[r2SCAN with HSE06 band edges] ErSi–InP(001) interface (remark: this method failed a lab check: a barrier's change between two contacts on one III–V crystal; this method failed a lab check: a barrier's change between two nitrides or other such compounds on Si or Ge; 4f levels left out): electron barrier = 0.157 eV, hole barrier = 1.18 eV
[r2SCAN+SOC] ThH2Br2 (R-3m): valence spin splitting = 0.00 meV, valence spin splitting coefficient α = 0.00 eV Å, conduction spin splitting = 0.00 meV, conduction spin splitting coefficient α = 0.00 eV Å
[SCAN] RbCuS (P63/mmc): calculated band gap = 0.73 eV
[PBEsol+DMFT] rhombohedral silver titanium chloride (Ag2TiCl6) (R-3): largest lasting moment of a d shell in the paramagnet = 0.000 μB, largest instantaneous moment of a d shell = 1.296 μB
[r2SCAN meta-GGA] Ag6TeO6 (R-3): volume = 14.3 Å³ per atom
[HSE06 hybrid DFT] tetragonal CuIn2AsTe2 (I-4m2), As 3d5/2 photoelectron line: binding energy from the valence band top = 40.24 eV
[HSE06 hybrid DFT] WRhNi4 (F-43m): calculated band gap = 0.00 eV
[r2SCAN+U+rVV10 shifted to the HSE06 gap] CsNa2TiBr6 (P1): calculated onset above band gap = 0.20 eV, onset of direct absorption at 10 per μm = 4.30 eV, direct absorption at 589 nm = 0.00 per μm, efficiency of an ideal solar cell 0.5 μm thick by direct absorption = 2.7 %
[r2SCAN meta-GGA] hexagonal francium lutetium oxide (FrLuO2) (P63/mmc): electron effective mass = 0.39 electron masses
[r2SCAN meta-GGA] orthorhombic ordered Sr0.5Ca0.5 (Pmmn): elastic constant (C44) = 13.6 GPa, elastic constant (C55) = 4.9 GPa, elastic constant (C66) = 17.2 GPa
[BEEF-vdW] tetragonal Ru-Co-Ni-Al compound Ru3CoNiAl5(110) surface (P4mm), 8.3 Å film: density of states within about 0.2 eV of the Fermi level = 0.775 states/eV per atom
[r2SCAN+rVV10] orthorhombic LuSI (Pmmn): band centre from the valence band top (filled shells, I 5p) = -1.39 eV